When C<sub>3</sub>Tb<sub>2</sub>W<sub>2</sub> (space group C2/m, No. 12) is calculated with r2SCAN meta-GGA (remark: 4f moments left out), the total magnetic moment per formula unit is 0.00 μB.
When CoCu<sub>3</sub>Ni (space group Cm, No. 8) is calculated with DFT (PBEsol) (remark: another spin order may be lower), the total magnetic moment per formula unit is 2.09 μB.